Calculated properties

r2SCAN with HSE06 band edges run on ordered In0.25Al0.75As (P-43m), vacancy on the As sublattice (V(As)) finished: photoluminescence linewidth at 300 K for recombination of a valence-band hole with the defect in charge state 0 = 0.34 eV
r2SCAN with HSE06 band edges run on BaTe2O6 (Cmcm), N substituting for O (N(O)), site 4c at 0 0.95 0.25 finished: luminescence band width at 300 K for capture of an electron by the defect with charge 0 = 0.64 eV
r2SCAN with HSE06 band edges run on 6H-Ta2Ba4O9 (P63/m), Mo substituting for Ta (Mo(Ta)) finished: photoluminescence linewidth at 300 K for recombination of a valence-band hole with the defect in charge state 0 = 0.66 eV
r2SCAN with HSE06 band edges run on alpha-cristobalite GeO2 (P41212), As on Ge's site finished: photoluminescence linewidth at 300 K for recombination of a valence-band hole with the defect in charge state -1 = 0.77 eV